With HSE06 + spin-orbit coupling, we obtain for p-type conduction in Sr2ScGaS5 (Cmc21) a Seebeck coefficient at 300 K and a carrier concentration of 1e+18 cm⁻³ of 566 μV K⁻¹, a Seebeck coefficient at 300 K and a carrier concentration of 1e+19 cm⁻³ of 370 μV K⁻¹, a Seebeck coefficient at 300 K and a carrier concentration of 1e+20 cm⁻³ of 190 μV K⁻¹ and a Seebeck coefficient at 300 K and a carrier concentration of 1e+21 cm⁻³ of 66 μV K⁻¹.

Calculations on Ca2ZnRhO6 (C2/m) with r2SCAN shifted to the HSE06 gap yield a n (λ = 589 nm, E at 24° to b) of 2.17, a RI at 589 nm (vibration direction 45° from a) of 2.56 and a refractive index (589 nm, 14° from c) of 2.76.

Calculations on GaSiO3 (P-31m) with Boltzmann equation in r2SCAN yield a coherence fraction κC/(κP + κC) at 300 K from r2SCAN BTE calculations of 1.00 %, a highest-to-lowest directional ratio of lattice thermal conductivity κl at 300 K obtained by solving the BTE with r2SCAN force constants of 1.66, a lattice thermal conductivity along the least conductive direction at 300 K (BTE, r2SCAN) of 29.91 W/mK, a r2SCAN average phonon linewidth-to-frequency ratio at 300 K of 0.7 % and a r2SCAN direction-averaged lattice thermal conductivity κL at 300 K of 43.07 W/mK.

With r2SCAN with HSE06 band edges, we obtain for Tm on Sr's site in Sr2Hf3O8 (C2/m) (in the growth that favours it most) (remark: further charges may be stable) a ΔHf (EF = E_VBM + Eg/2) of -1.02 eV.

Calculations on Mg4NiPtIn2 (P-6m2) with r²SCAN (remark: metallic, and in good metals electrons carry most of the heat) yield a B/G of 2.38, a compressional wave velocity of 4.44 km s⁻¹, a S-wave velocity VS of 2.30 km s⁻¹, an average elastic wave velocity vm of 2.58 km s⁻¹, a Debye temperature (ΘD) of 288 K and a minimum lattice thermal conductivity of 0.71 W/mK.

With r²SCAN, we obtain for Bi3O4Br (Pnna) a m*_DOS (electrons) of 0.37 m0, an electron effective density of states (Nc) at 300 K of 5.8e+18 cm^-3, an energy separation to the next conduction band of 0.06 eV, a hole effective mass of 4.7 m0, a valence-band density-of-states effective mass of 5.6 m0 and an effective density of states for holes at T = 300 K of 3.4e+20 cm^-3.

With r²SCAN, we obtain for Y2Cu5Ga3 (Ibam) an ωp of 4.25 eV, a Fermi-surface rms average of vF of 4.88 ×10⁵ m/s, a ρ0λ product of 14.2 ×10⁻¹⁶ Ω m², a smallest principal plasma frequency of 3.97 eV, a max. plasma freq. of 4.74 eV and a ρλ product along the best axis of 11.1 ×10⁻¹⁶ Ω m².

With r²SCAN, we obtain for SrPt2Al3 (C2/m) an electron occupation of the 5d subshell per platinum atom of 9.1, a centroid of the occupied Pt 5d PDOS (EF = 0) of -3.86 eV, an electron occupation of the 3p subshell per aluminum atom of 2.3 and a centroid of the occupied Al 3p PDOS (EF = 0) of -3.49 eV.